DFT results

DFT (PBEsol) run on Mg₄CdS₃Te₂ in Imm2 finished: conventional cell volume = 534.1 Å³, number of atoms in the cell = 20
PET-OMAD-S (machine-learned potential) run on In₄AsPN₂ in P4̄2m finished: conventional cell volume = 164.9 Å³, number of formula units Z = 1, volume per atom = 20.61 Å³